Simulation summary

Q: What does r2SCAN give for Ta14WMo (P4/mmm)?
A: The states at the Fermi level per eV per atom of its element (Ta 5d) is 0.98, the states at the Fermi level per eV per atom of its element (W 5d) is 0.75 and the states at the Fermi level per eV per atom of its element (Mo 4d) is 0.77.

Task: estimate the r2SCAN+rVV10 with HSE06 band edges result for the point defect Co_Cd in Ag2CdSiTe4 (I-42m).
Answer: emission width at 300 K (hole capture at charge -1) 0.20 eV

Task: estimate the r2SCAN+rVV10 result for a sheet of IrNiSe4 (C2/m) (1 layer).
Answer: cleavage energy 0.65 J/m2

Task: estimate the r2SCAN+D3(BJ)-ATM result for AlVGe (P4/nmm).
Answer: density of states within about 0.2 eV of the Fermi level 0.563 states/eV per atom

Q: What does r2SCAN give for a (10-2)-oriented surface of Y4Zr3O12 (P1) (outermost layer 2 O, subsurface 4 O and, on the other side, outermost layer 3 O, subsurface 2 O)?
A: The mean surface energy is 1.02 J/m², the filled surface states above valence top is 0.49 eV, the empty surface states below conduction bottom is 0.35 eV and the mean tensile surface stress averaged over directions is 2.5 N/m.

Q: What does r2SCAN give for Zr4CoRh3 (Pm)?
A: The resistivity times mean free path along worst axis is 29.1 ×10⁻¹⁶ Ω m².

Q: What does r2SCAN give for α-cuprous tetrachloroaluminate?
A: The powder d is 0.90 pm/V, the largest d with pump and harmonic polarised alike is 1.23 pm/V and the Miller ratio is 0.129 pm/V.

Task: estimate the r2SCAN+U result for Sr2FeTaO6 (P2_1/c) (at 300 K).
Answer: frequency below which heat is carried (50%) 93 cm-1 and frequency below which heat is carried (90%) 336 cm-1

Q: What does r2SCAN+U give for Ba6Co7F26 (Cm)?
A: The energy above hull is 2 meV/atom and the density is 5.19 g/cm³.

Q: What does r2SCAN give for Tb3CuSnS7 (P6_3)?
A: The strongest infrared line is 202 cm-1, the strongest infrared line's intensity is 991 km/mol, the total infrared intensity is 4598 km/mol and the highest polar longitudinal frequency is 397 cm-1.

Q: What does r2SCAN give for WMo4Cr (P4/mmm)?
A: The colour CIELAB (L*) is 81, the colour CIELAB (a*) is -1, the colour CIELAB (b*) is 0.00 and the colour CIELAB (C*) is 1.

Task: estimate the r2SCAN result for Pd7Al (I4/mmm) (+1.6% biaxial strain in the (001) plane, other dimensions held) (remark: doubtful).
Answer: energy relative to the unstrained cell 8.785 meV/atom